DFT results

rSCAN predicts that tetragonal Cd₂SPo (space group I4̄2d) has a unit-cell volume (16 atoms) of 500.7 Å³.
DFT-r2SCAN predicts that rhombohedral CaB₈O₆ (space group R3̄m) has a cell volume V (hexagonal axes, 45 atoms) of 448.2 Å³.
DFT-PBEsol predicts that cubic TiCu₄Al (space group F4̄3m) has a unit cell volume of 307.7 Å³ and a number of formula units Z of 4.
DFT (LDA) predicts that TiAl3-type Pd₃In has a unit-cell volume of 122.1 Å³, a number of atoms in the cell of 8 and a volume per atom of 15.27 Å³.